DFT results

At the rev-vdW-DF2 level, orthorhombic InBN2 in Cmm2 shows a cell volume V (8 atoms) of 112.8 Å³ and a volume per atom of 14.10 Å³. According to HISS, orthorhombic HgMg3S4 in Cmmm has a cell volume V of 294.8 Å³, a number of formula units Z of 2 and a volume per atom of 18.43 Å³.